Simulation summary

1. KMoF4 (Cmcm): r2SCAN+U maximum magnetic moment on an individual atom 1.70 Bohr magnetons, spontaneous magnetization 0.00 T, energy gain of the FM state over the most stable alternative spin configuration -30 meV per magnetic atom
2. GdIr2Sn (Fm-3m): GGA-PBE maximum magnetic moment on an individual atom 6.92 Bohr magnetons, spontaneous magnetization 0.97 T, unsigned degree of spin polarisation at E_F 18 %
3. GdBiO4 (I41/a): r2SCAN+rVV10 maximum magnetic moment on an individual atom 6.87 Bohr magnetons, spontaneous magnetization 0.00 T, energy gain of the FM state over the most stable alternative spin configuration -1 meV per magnetic atom
4. TlIrF6 (R-3m): r2SCAN meta-GGA maximum magnetic moment on an individual atom 0.90 Bohr magnetons, spontaneous magnetization 0.00 T, energy gain of the FM state over the most stable alternative spin configuration -5 meV per magnetic atom
5. CoF3 (P42/mnm): r2SCAN+U maximum magnetic moment on an individual atom 3.09 Bohr magnetons, spontaneous magnetization 0.00 T, energy gain of the FM state over the most stable alternative spin configuration -83 meV per magnetic atom [observed: CoF3 (rhombohedral VF3 type, R-3c): ordered moment = 4.4 μB (for Co, neutron diffraction)]
6. Na2CrCl4 (Pbam): GGA-PBE maximum magnetic moment on an individual atom 3.39 Bohr magnetons, spontaneous magnetization 0.28 T, unsigned degree of spin polarisation at E_F 100 %, energy gain of the FM state over the most stable alternative spin configuration 2 meV per magnetic atom
7. CrTiCl3F3 (C2/c): r2SCAN+U maximum magnetic moment on an individual atom 2.48 Bohr magnetons, spontaneous magnetization 0.27 T, energy gain of the FM state over the most stable alternative spin configuration 6.1 meV per magnetic atom
8. Ni3CoO4 (R-3m): r2SCAN+U maximum magnetic moment on an individual atom 2.58 Bohr magnetons, spontaneous magnetization 0.16 T, energy gain of the FM state over the most stable alternative spin configuration -98 meV per magnetic atom
9. Ba2NiF6 (I4/mmm): r2SCAN+U maximum magnetic moment on an individual atom 1.72 Bohr magnetons, spontaneous magnetization 0.00 T, energy gain of the FM state over the most stable alternative spin configuration -49 meV per magnetic atom [observed: ordered moment = 1.9 μB (tetragonal, for Ni, 4.2 K)]
10. tavorite-type Fe(SO4)(OH) (C2/c): r2SCAN+U maximum magnetic moment on an individual atom 4.02 Bohr magnetons, spontaneous magnetization 0.00 T, energy gain of the FM state over the most stable alternative spin configuration -72 meV per magnetic atom [observed: Fe(SO4)(OH) (Pnma): ordered moment = 4.55 μB (for Fe, 4.2 K, neutron powder diffraction)]
11. NaMn2O4 (Pnma): r2SCAN+U maximum magnetic moment on an individual atom 3.31 Bohr magnetons, energy gain of the FM state over the most stable alternative spin configuration 2 meV per magnetic atom
12. K2MnH6 (Fm-3m): GGA-PBE maximum magnetic moment on an individual atom 2.31 Bohr magnetons, spontaneous magnetization 0.00 T, energy gain of the FM state over the most stable alternative spin configuration -1 meV per magnetic atom